Simulation summary

Within r2SCAN meta-GGA, CuRh5S8 (F-43m) is found to have a number of 3d electrons per copper atom in filled states of 9.6, a centre of gravity of the occupied Cu 3d states with respect to the Fermi energy of -2.67 eV, a number of 4d electrons per rhodium atom in filled states of 7.8, a centre of gravity of the occupied Rh 4d states with respect to the Fermi energy of -3.01 eV, a number of 3p electrons per sulfur atom in filled states of 4.4 and a centre of gravity of the occupied S 3p states with respect to the Fermi energy of -4.35 eV.